Calculated properties

Mo-Fe compound Mo3Fe (#223) by r2SCAN => cell volume 117.7 Å³, number of atoms in the cell 8
strontium cadmium nitride (SrCd2N2) (#164) by N12 => unit cell volume (5 atoms) 81.76 Å³
Ir-Pt compound IrPt (#221) by PBEsol => unit cell volume 29.70 Å³, number of formula units Z 1
Y2HfN2 (C2/m) by r2SCAN+D3(BJ) => cell volume V (Z = 2) 164.7 Å³
calcium iridium oxide (CaIrO4) (#15) by PBEsol => cell volume V 332.4 Å³, number of formula units Z 4
vanadium tungsten molybdenum carbide (VW2MoC4) (#25) by PBEsol => unit cell volume (Z = 1) 79.68 Å³, volume per atom 9.960 Å³
cubic BaO3Sn by PBE => unit-cell volume (5 atoms) 73.30 Å³
Al5InP3Sb3 (#156) by r2SCAN => volume of the conventional unit cell 306.9 Å³, number of formula units Z 1, volume per atom 25.58 Å³
CdGe2SiTe5 (P3m1) by rev-vdW-DF2 => unit cell volume (9 atoms) 243.6 Å³, volume per atom 27.06 Å³
tungsten molybdenum carbide (WMo2C3) (#38) by r2SCAN => volume of the unit cell (Z = 2) 124.4 Å³
tungsten telluride (WTe3) (#63) by LDA => unit cell volume (16 atoms) 389.6 Å³
Cd3ZnSe4 (R3m) by LDA => unit cell volume (hexagonal axes) 625.3 Å³, number of atoms in the cell 24, volume per atom 26.05 Å³
Rb4Mn3F10 (I4/mmm) by r2SCAN+U => unit-cell volume 554.2 Å³, number of atoms in the cell 34
Li-Ba-Ag compound Li3Ba3Ag2 (#63) by r2SCAN+rVV10 => conventional cell volume (32 atoms) 1051 Å³
yttrium cobalt titanium iodide (YCoTiI7) (#5) by r2SCAN+U+rVV10 => unit cell volume 1689 Å³, number of formula units Z 4, volume per atom 42.23 Å³
lutetium oxide (Lu2O3) (#167) by PBE => unit cell volume (hexagonal axes) 420.8 Å³, number of atoms in the cell 30, volume per atom 14.03 Å³